[r2SCAN+rVV10] C12H11HgI2N3O2 [P-1]: ⟨V_Bader⟩(Hg) = 25.5 Å³, ⟨V_Bader⟩(C) = 9.1 Å³, ⟨V_Bader⟩(O) = 15.6 Å³, ⟨V_Bader⟩(N) = 13.8 Å³, ⟨V_Bader⟩(H) = 6.4 Å³, ⟨V_Bader⟩(I) = 49.7 Å³
[r2SCAN+rVV10 with HSE06 band edges] CaGa2As2(10-14) [R-3m]/Y2SiO5(11-1) [C2/c] heterostructure: valence-band offset (CaGa2As2 minus Y2SiO5) = 5.27 eV, conduction-band offset (CaGa2As2 minus Y2SiO5) = -0.88 eV
[Boltzmann equation in r2SCAN+U] BaFe(SO4)2 [P-1] (remark: without scattering by spins): κL,max/κL,min (r2SCAN+U, 300 K) = 1.24, lowest directional κL at 300 K (r²SCAN+U) = 1.45 W m-1 K-1, Tr(κph)/3 at 300 K from the phonon Boltzmann equation at the r2SCAN+U level = 1.65 W m-1 K-1
[r2SCAN meta-GGA] CaMgOS(010) slab [Pca21], CaS-terminated, with MgO beneath, from the bulk band edges: surface electron affinity (EA) = 1.9 eV
[r2SCAN meta-GGA] SrIr4B4(100) slab [P42/n], terminated by half a layer of Sr, with Ir beneath: half the trace of the surface stress tensor (tensile positive) = 0.1 N/m
[HSE06 hybrid DFT] wurtzite AlN [P63mc], B on Al's site next to Si on Al's site: binding energy for B_Al^+ + Si_Al^+ ⇌ (B_Al–Si_Al)^2+ (energy released on pairing) = -0.38 eV, binding energy for B_Al^0 + Si_Al^+ ⇌ (B_Al–Si_Al)^+ (energy released on pairing) = 0.00 eV, binding energy for B_Al^0 + Si_Al^+ + e⁻ ⇌ (B_Al–Si_Al)^0 (energy released on pairing) = 0.64 eV, binding energy for B_Al^0 + Si_Al^- ⇌ (B_Al–Si_Al)^- (energy released on pairing) = 0.97 eV
[r2SCAN with HSE06 band edges] Sr2Ti3O8 [C2/m], Li on Sr's site, in the growth that favours it most: defect formation energy ΔHD,q (q = +2, EF = EV) = -0.43 eV, defect formation energy ΔHD,q (q = +1, EF = EV) = 0.42 eV, defect formation energy ΔHD,q (q = -1, EF = EV) = 2.74 eV
[HSE03] TiWInC [P63mc]: computed bandgap energy = 0.0 eV
[r2SCAN+U+rVV10] YFe2I8 [C2/m]: total magnetic moment per atom = 0.0 μ_B/atom
[r2SCAN meta-GGA] SrAg2InAl [Imm2]: plasma energy = 5.17 eV, root-mean-square Fermi velocity = 8.13 ×10⁵ m/s, λ × ρ0 = 16.1 ×10⁻¹⁶ Ω m², lowest free-carrier plasma energy = 4.78 eV, Drude plasma energy (maximum over directions) = 5.38 eV, ρλ along the most favorable axis = 14.8 ×10⁻¹⁶ Ω m²
[r2SCAN meta-GGA] Cs2KIrO6 [Fm-3m] (remark: without LO-TO splitting): highest Γ-point phonon frequency = 775 cm^-1
[r2SCAN+rVV10 shifted to the HSE06 gap] FrNa5P2 [Immm]: computed absorption onset energy minus bandgap = 0.11 eV, threshold energy for direct absorption of 10 per micrometer = 1.85 eV, direct contribution to the absorption coefficient at 589 nm = 15 per μm, limiting efficiency of a 0.5-micrometre-thick solar cell based on the direct absorption spectrum = 13.6 %
[r2SCAN+rVV10] Eu2AsI [R-3m]: DOS at EF = 0.33 per eV per atom
[r2SCAN meta-GGA] Zr4CN3 [R-3m]: Zr 4d electron count per atom (filled states) = 2.5, normalized first moment of the occupied Zr 4d projected density of states about EF = -4.14 eV, C 2p electron count per atom (filled states) = 3.3, normalized first moment of the occupied C 2p projected density of states about EF = -3.44 eV, N 2p electron count per atom (filled states) = 4.2, normalized first moment of the occupied N 2p projected density of states about EF = -5.13 eV
[TASK] Au2CdSiSe4 [Pmn21]: computed direct band gap = 2.123 eV
[r2SCAN meta-GGA] NaPdF4 [P21/c]: volume per atom = 14 Å^3/atom